Calculated properties

Task: estimate the HSE06 result for InP3O9 (indium metaphosphate) (P-1).
Answer: net magnetic moment μ 0.00 μB per atom